DFT results

r2SCAN+rVV10 run on Sn₃IrS₈ [R-3m, #166] finished: CIELAB lightness = 58, redness (a*) = 2, color parameter b* = -7, metric chroma C*_ab = 7
r2SCAN and r2SCAN+rVV10 run on tetradymite (Bi2Te2S) [R-3m] finished: highest polar LO phonon frequency = 228 cm⁻¹
r2SCAN with spin–orbit coupling run on NaInO₂ (sodium indate) [R-3m, #166], electrons finished: S (300 K, doping 1e+18 cm⁻³) = -340 uV/K, S (300 K, doping 1e+19 cm⁻³) = -157 uV/K, S (300 K, doping 1e+20 cm⁻³) = -44 uV/K
r2SCAN meta-GGA run on YScAu₆ [C2/m, #12] finished: reflectivity for light of wavelength 450 nm = 40 %, reflectivity for light of wavelength 550 nm = 51 %, reflectivity for light of wavelength 633 nm = 56 %, reflectivity for light of wavelength 650 nm = 58 %
r2SCAN+rVV10 with HSE06 band edges run on C2/c Nb2O5(100) on R-3 MgTiO3(01-12) finished: valence band offset ΔE_v (positive if lower in MgTiO₃) = 0.43 eV, conduction band offset ΔE_c (positive if lower in MgTiO₃) = -0.73 eV
r2SCAN meta-GGA run on SrPt4P6 [C2/c] finished: Fröhlich α (electrons) = 0.151, electron polaron binding energy E_p = 3.8 meV, e⁻ polaron eff. mass = 0.32 m_e, effective longitudinal optical phonon frequency = 25 meV
r2SCAN meta-GGA run on Tb₃Pt₂Ga₉ [Immm, #71] finished: bulk resistivity times mean free path along the axis where the product is largest = 35.3 ×10⁻¹⁶ Ω m²
r2SCAN+U run on MnCrF₄ [P2₁/c, #14] finished: bulk modulus B_0 = 83 GPa
PET-OMat-S (machine-learned potential) run on Cs₃Ag₂Cl₃I₂ [I4/mmm, #139] finished: formation enthalpy = -1.4 eV atom⁻¹
r2SCAN meta-GGA run on Ta₃IrRh₂ [P4/mmm, #123], neutral Rh antisite on the Ta site (next to 8 Rh and 4 Ta), 24 atoms per supercell finished: mean outward relaxation of the nearest neighbours around the defect = -0.024 Å, greatest distance moved by any host atom = 0.039 Å
r2SCAN+U run on BaCoTeO6 [C2] finished: bulk modulus B_0 = 104 GPa
r2SCAN+rVV10 run on cubic LuMg(100) on a wurtzite-stannite Cu₂HgSiS₄(010) substrate (remark: this method failed a lab check: work of separation) finished: work per unit area to separate the interface into two free surfaces = 3.44 J m⁻²
r2SCAN meta-GGA run on Y₂ErAuZn₂ [P-3m1, #164] finished: mean density of states in a window of roughly ±0.2 eV centred on E_F = 0.974 states/eV per atom, near-E_F spin polarization = -37.33 %, maximum local spin moment = 2.762 Bohr magnetons
r2SCAN+D3(BJ)-ATM run on CaO₂ (calcium peroxide) [Pna2₁, #33], -3% isotropic strain within the (001) plane (remark: without LO-TO splitting) finished: maximum zone-center phonon frequency (no LO-TO splitting) = 897 cm⁻¹
r2SCAN+U+rVV10 run on K₂Mn₃Cl₈ [R-3m, #166] finished: electron band mass = 2.80 m_e
r2SCAN meta-GGA run on CaB4O7 [Pmn21], at 300 K finished: phonon thermal conductivity along the a axis = 5.9 W m⁻¹ K⁻¹, lattice thermal conductivity along [010] = 11 W m⁻¹ K⁻¹, c-axis phonon thermal conductivity k_ph = 10 W m⁻¹ K⁻¹
DFT-LDA run on CsTlLi₂Br₄ [I-42m, #121] (remark: doubtful: it includes the strain energy of another functional's geometry) finished: formation enthalpy = -1.6 eV atom⁻¹
r2SCAN+rVV10 run on Ag₂WS₄ (silver tungsten sulfide) [I-42m, #121], uniaxial strain ∥ [100]: +3%, transverse dimensions constant finished: lowest optical-branch frequency at the BZ center (negative for an imaginary mode) = 46.49 cm⁻¹
PBEsol+DMFT at 600 K with a fixed double counting run on CoCu [P-6m2, #187] finished: magnetic-ion share of the DMFT DOS at the gap edge where that share is smaller (0 if gapless or if a wide band sets the gap) = 0.00 %
r2SCAN meta-GGA run on SiGe [F-43m], Br migration by the interstitial mechanism, ordered zinc-blende, charge +1 (remark: At the highest saddle the closed shell isn't the lowest electronic state) finished: E_mig for 3D diffusion = 1.81 eV
r2SCAN meta-GGA run on MgPdZn [Imma, #74] finished: calculated band gap = 0.0 eV
r2SCAN+D3(BJ) run on TaNb₂WS₈ [P-6m2, #187], Se atom occupying a S lattice site (site 3 of 4), substitution level 1/32 (remark: doubtful: the cells may differ in a second way, such as a distortion that only some of them made, so their differences needn't come from the stated change) finished: cell length a = 3.292 Å, avg. dopant–NN distance (3 neighbors) = 2.573 Å, relative variation of the volume per atom = 0.592 %
r2SCAN meta-GGA run on Cs2Cr2O7 [P-1] finished: formation enthalpy = -2.0 eV atom⁻¹; vs experiment: Cs2Cr2O7 (phase not stated): formation enthalpy = -499.24 kcal/mol (298 K)
r2SCAN meta-GGA run on BaRh₃Si₂ [P6/mmm, #191] finished: CIELAB lightness = 80, redness (a*) = -4, color parameter b* = 9, metric chroma C*_ab = 10
r2SCAN meta-GGA run on Rb₂B₁₀O₁₄(OH)₄·H₂O [P-1, #2] finished: DOS effective mass m_d* of the conduction band = 0.57 m_e, CB effective density of states at 300 K = 1.1e+19 cm⁻³, gap to the next-higher conduction band = 0.77 eV, m_h = 13 m_e, hole density-of-states effective mass = 9.1 m_e, effective density of states for holes at T = 300 K = 6.8e+20 cm⁻³
GGA-PBEsol run on HfNbCr₄ [F-43m, #216], ε_biax = +3% in the (110) plane, all other strains zero finished: lowest optical-branch frequency at the BZ center (negative for an imaginary mode) = 156.2 cm⁻¹
r2SCAN meta-GGA run on CaZn3Si2 [C2/m] finished: average Bader charge of Ca = 1.39 e, average Bader charge of Zn = 0.05 e, average Bader charge of Si = -0.78 e
r2SCAN+rVV10 run on Tl₂Au₂P₂Se₆ [C2/m, #12] finished: average Bader charge of Tl = 0.62 e, average Bader charge of Au = -0.02 e, average Bader charge of P = 0.41 e, average Bader charge of Se = -0.34 e
r2SCAN+rVV10 run on tetragonal Si₃Ge(112) [diamond structure (110)] on a cubic KHgF₃(110) substrate finished: work per unit area to separate the interface into two free surfaces = 2.69 J m⁻², shortest interatomic distance across the interface = 1.64 Å, interfacial dipole energy = 0.323 eV
HSE06 hybrid DFT run on CoNi₄Al₅ [P4/mmm, #123] finished: mean atomic volume = 12 Å³ per atom
HSE06 hybrid DFT run on a-Al₂HfO₅, Zr atom occupying a Hf site (remark: this method missed its lab check; a learned potential made the glass; only 3 of 6 sites gave a value) finished: σ of the vertical level E − E_V over sites, q = +1 → 0 = 0.33 eV
GGA-PBEsol run on RbFeGaF6 [P312], neutral O interstitial, 27-atom cell finished: total spin magnetic moment of the cell = 14 Bohr magnetons, maximum local spin moment = 3.796 Bohr magnetons